DFT results

r2SCAN predicts that RhAg2Ga8 (C2/m) has an electrons per atom (filled shells, Ga 4p) of 2.0 and a band centre from the Fermi level (filled shells, Ga 4p) of -4.06 eV.
r2SCAN+rVV10 predicts that C12H14MoO3Si (P-1) has an electrons per atom (filled shells, Mo 4d) of 5.2, a band centre from the valence band top (filled shells, Mo 4d) of -1.66 eV, an electrons per atom (filled shells, H 1s) of 0.6, a band centre from the valence band top (filled shells, H 1s) of -5.17 eV, an electrons per atom (filled shells, Si 3p) of 1.5 and a band centre from the valence band top (filled shells, Si 3p) of -3.08 eV.
r2SCAN gives La4RhGe (C2/c) an electrons per atom (filled shells, Ge 4s) of 1.4, a band centre from the Fermi level (filled shells, Ge 4s) of -8.00 eV, an electrons per atom (filled shells, Ge 4p) of 2.9 and a band centre from the Fermi level (filled shells, Ge 4p) of -1.85 eV.
r2SCAN+rVV10 predicts that K2TiPoS2 (Cmcm) has an electrons per atom (filled shells, S 3p) of 4.9 and a band centre from the valence band top (filled shells, S 3p) of -2.87 eV.
r2SCAN+rVV10 predicts that C18H13Cl2N3OS (P-1) has an electrons per atom (filled shells, C 2p) of 2.7, a band centre from the valence band top (filled shells, C 2p) of -5.32 eV, an electrons per atom (filled shells, H 1s) of 0.7, a band centre from the valence band top (filled shells, H 1s) of -6.03 eV, an electrons per atom (filled shells, O 2p) of 4.2 and a band centre from the valence band top (filled shells, O 2p) of -5.47 eV.
r2SCAN gives Ni12ZnSn3 (P4/mmm) an electrons per atom (filled shells, Sn 5p) of 3.0 and a band centre from the Fermi level (filled shells, Sn 5p) of -4.54 eV.
r2SCAN predicts that trirutile Al2TeO6 has an electrons per atom (filled shells, Al 3p) of 0.7, a band centre from the valence band top (filled shells, Al 3p) of -4.66 eV, an electrons per atom (filled shells, Te 5s) of 0.7, a band centre from the valence band top (filled shells, Te 5s) of -10.42 eV, an electrons per atom (filled shells, Te 5p) of 1.3 and a band centre from the valence band top (filled shells, Te 5p) of -6.26 eV.
r2SCAN predicts that Sr3Zn3Al8 (Immm) has an electrons per atom (filled shells, Zn 3d) of 10, a band centre from the Fermi level (filled shells, Zn 3d) of -7.63 eV, an electrons per atom (filled shells, Al 3p) of 2.6 and a band centre from the Fermi level (filled shells, Al 3p) of -2.81 eV.
r2SCAN gives Ni5AlP2 (Immm) an electrons per atom (filled shells, Ni 3d) of 8.9, a band centre from the Fermi level (filled shells, Ni 3d) of -2.40 eV, an electrons per atom (filled shells, Al 3p) of 2.3, a band centre from the Fermi level (filled shells, Al 3p) of -4.13 eV, an electrons per atom (filled shells, P 3p) of 3.7 and a band centre from the Fermi level (filled shells, P 3p) of -5.34 eV.
r2SCAN+rVV10 gives K2NaI3 (Immm) an electrons per atom (filled shells, K 3p) of 6.0, a band centre from the valence band top (filled shells, K 3p) of -12.34 eV, an electrons per atom (filled shells, I 5p) of 5.7 and a band centre from the valence band top (filled shells, I 5p) of -0.74 eV.
r2SCAN gives Sc6GeAs3S2 (C2/m) an electrons per atom (filled shells, As 4s) of 1.6, a band centre from the Fermi level (filled shells, As 4s) of -11.27 eV, an electrons per atom (filled shells, As 4p) of 4.1, a band centre from the Fermi level (filled shells, As 4p) of -3.11 eV, an electrons per atom (filled shells, S 3p) of 4.8 and a band centre from the Fermi level (filled shells, S 3p) of -5.02 eV.
r2SCAN predicts that Hf2ZnB2 (Cmmm) has an electrons per atom (filled shells, Hf 5d) of 3.2, a band centre from the Fermi level (filled shells, Hf 5d) of -2.67 eV, an electrons per atom (filled shells, Zn 3d) of 9.9, a band centre from the Fermi level (filled shells, Zn 3d) of -7.39 eV, an electrons per atom (filled shells, B 2p) of 2.6 and a band centre from the Fermi level (filled shells, B 2p) of -3.99 eV.
r2SCAN gives Pr2B5 (C2/c) an electrons per atom (filled shells, Pr 5d) of 2.0, a band centre from the Fermi level (filled shells, Pr 5d) of -2.80 eV, an electrons per atom (filled shells, B 2p) of 2.4 and a band centre from the Fermi level (filled shells, B 2p) of -4.45 eV.
r2SCAN+rVV10 gives C16H14N2O2 (P-1) an electrons per atom (filled shells, N 2p) of 3.4 and a band centre from the valence band top (filled shells, N 2p) of -3.76 eV.
r2SCAN predicts that Sr2Ga3Sn (Fmmm) has an electrons per atom (filled shells, Ga 4s) of 1.1, a band centre from the Fermi level (filled shells, Ga 4s) of -6.90 eV, an electrons per atom (filled shells, Ga 4p) of 2.6, a band centre from the Fermi level (filled shells, Ga 4p) of -2.52 eV, an electrons per atom (filled shells, Sn 5s) of 1.3 and a band centre from the Fermi level (filled shells, Sn 5s) of -7.85 eV.
r2SCAN predicts that PdCu4Sb (F-43m) has an electrons per atom (filled shells, Pd 4d) of 9.5, a band centre from the Fermi level (filled shells, Pd 4d) of -2.67 eV, an electrons per atom (filled shells, Cu 3d) of 9.8, a band centre from the Fermi level (filled shells, Cu 3d) of -2.89 eV, an electrons per atom (filled shells, Sb 5s) of 1.7 and a band centre from the Fermi level (filled shells, Sb 5s) of -9.43 eV.
r2SCAN+rVV10 gives Pb6HgCl12 (R-3) an electrons per atom (filled shells, Pb 6s) of 2.0, a band centre from the valence band top (filled shells, Pb 6s) of -6.87 eV, an electrons per atom (filled shells, Pb 6p) of 1.2, an electrons per atom (filled shells, Hg 5d) of 10, a band centre from the valence band top (filled shells, Hg 5d) of -3.82 eV and an electrons per atom (filled shells, Cl 3p) of 5.5.
r2SCAN gives ScCo2Ge4 (Pnma) an electrons per atom (filled shells, Ge 4p) of 2.8 and a band centre from the Fermi level (filled shells, Ge 4p) of -4.18 eV.
r2SCAN predicts that Fe7Sn8 (P2/m) has an electrons per atom (filled shells, Fe 3d) of 6.8, a band centre from the Fermi level (filled shells, Fe 3d) of -2.75 eV, an electrons per atom (filled shells, Sn 5s) of 1.5, a band centre from the Fermi level (filled shells, Sn 5s) of -7.70 eV, an electrons per atom (filled shells, Sn 5p) of 2.8 and a band centre from the Fermi level (filled shells, Sn 5p) of -3.57 eV.
r2SCAN predicts that SrNiScSe3 (Cmcm) has an electrons per atom (filled shells, Ni 3d) of 8.8, a band centre from the Fermi level (filled shells, Ni 3d) of -1.94 eV, an electrons per atom (filled shells, Sc 3d) of 1.7, an electrons per atom (filled shells, Se 4p) of 5.0 and a band centre from the Fermi level (filled shells, Se 4p) of -3.63 eV.
r2SCAN gives YIr2Sn2 (P4/nmm) an electrons per atom (filled shells, Sn 5p) of 2.7 and a band centre from the Fermi level (filled shells, Sn 5p) of -3.77 eV.
r2SCAN gives Ca3TeO6 (P21/c) an electrons per atom (filled shells, Te 5s) of 0.6, a band centre from the valence band top (filled shells, Te 5s) of -8.57 eV, an electrons per atom (filled shells, Te 5p) of 1.2, a band centre from the valence band top (filled shells, Te 5p) of -4.68 eV, an electrons per atom (filled shells, O 2p) of 5.2 and a band centre from the valence band top (filled shells, O 2p) of -1.74 eV.
r2SCAN predicts that Sc4AsSeS2 (P2/m) has an electrons per atom (filled shells, Sc 3d) of 1.9, a band centre from the Fermi level (filled shells, Sc 3d) of -3.43 eV, an electrons per atom (filled shells, As 4s) of 1.6, a band centre from the Fermi level (filled shells, As 4s) of -11.74 eV, an electrons per atom (filled shells, As 4p) of 4.1 and a band centre from the Fermi level (filled shells, As 4p) of -3.48 eV.
r2SCAN+rVV10 gives arsenic triiodide (P-31m) an electrons per atom (filled shells, As 4s) of 2.0, a band centre from the valence band top (filled shells, As 4s) of -9.96 eV, an electrons per atom (filled shells, As 4p) of 2.7, an electrons per atom (filled shells, I 5p) of 5.1 and a band centre from the valence band top (filled shells, I 5p) of -1.59 eV.
r2SCAN+rVV10 predicts that CICl2F3 (Cmce) has an electrons per atom (filled shells, F 2p) of 4.9 and a band centre from the valence band top (filled shells, F 2p) of -6.61 eV.
r2SCAN gives Li3LaSe3 (R-3) an electrons per atom (filled shells, La 5d) of 1.8, an electrons per atom (filled shells, La 4f) of 0.2, a band centre from the valence band top (filled shells, La 4f) of -0.69 eV, an electrons per atom (filled shells, Se 4p) of 5.0 and a band centre from the valence band top (filled shells, Se 4p) of -1.19 eV.
r2SCAN gives HfPt2Cu (Pmmn) an electrons per atom (filled shells, Hf 5d) of 3.0, a band centre from the Fermi level (filled shells, Hf 5d) of -3.37 eV, an electrons per atom (filled shells, Pt 5d) of 9.0, a band centre from the Fermi level (filled shells, Pt 5d) of -3.70 eV, an electrons per atom (filled shells, Cu 3d) of 9.7 and a band centre from the Fermi level (filled shells, Cu 3d) of -2.91 eV.
r2SCAN gives Y2Ni3GaSi4 (P-4m2) an electrons per atom (filled shells, Y 4d) of 2.3, a band centre from the Fermi level (filled shells, Y 4d) of -3.09 eV, an electrons per atom (filled shells, Ni 3d) of 8.9, a band centre from the Fermi level (filled shells, Ni 3d) of -2.54 eV, an electrons per atom (filled shells, Ga 4s) of 1.0 and a band centre from the Fermi level (filled shells, Ga 4s) of -8.41 eV.
r2SCAN predicts that LaPt2In3 (P6/mmm) has an electrons per atom (filled shells, La 5d) of 2.0, a band centre from the Fermi level (filled shells, La 5d) of -2.15 eV, an electrons per atom (filled shells, La 4f) of 0.2, a band centre from the Fermi level (filled shells, La 4f) of -1.65 eV, an electrons per atom (filled shells, Pt 5d) of 9.1 and a band centre from the Fermi level (filled shells, Pt 5d) of -3.11 eV.
r2SCAN predicts that Mg2Ag6Sn (C2/m) has an electrons per atom (filled shells, Ag 4d) of 9.9, a band centre from the Fermi level (filled shells, Ag 4d) of -5.15 eV, an electrons per atom (filled shells, Sn 5s) of 1.7, a band centre from the Fermi level (filled shells, Sn 5s) of -7.62 eV, an electrons per atom (filled shells, Sn 5p) of 3.7 and a band centre from the Fermi level (filled shells, Sn 5p) of -3.18 eV.
r2SCAN gives HfZr2As2 (P4/mbm) an electrons per atom (filled shells, As 4p) of 3.7 and a band centre from the Fermi level (filled shells, As 4p) of -4.46 eV.
r2SCAN predicts that LaMgSn6 (P4/mmm) has an electrons per atom (filled shells, Sn 5p) of 2.6 and a band centre from the Fermi level (filled shells, Sn 5p) of -2.96 eV.